In3Pt3Mg2Nd (#38) by r²SCAN → conventional cell volume 374.2 Å³, number of formula units Z 2, volume per atom 20.79 Å³
B2 PdMg by PET-OMat-S (machine-learned potential) → cell volume V (2 atoms) 32.34 Å³
RuMnP (#189) by HSE (remark: not the ground state) → conventional cell volume (9 atoms) 121.0 Å³, volume per atom 13.44 Å³
V5TaCN5 (#156) by PET-OMAD-S (machine-learned potential) → unit-cell volume (Z = 1) 106.6 Å³
AgCdY10 (#139) by r2SCAN+SOC → cell volume 736.2 Å³, number of atoms in the cell 24
AlIn2Se4 (#82) by PET-OMat-S (machine-learned potential) → cell volume V 427.2 Å³, number of atoms in the cell 14
AuIrTi4 (#123) by PET-MAD-S 1.6 (machine-learned potential) → cell volume V (Z = 1) 97.84 Å³
WS3 (#129) by DFT-LDA → volume of the conventional unit cell (8 atoms) 216.5 Å³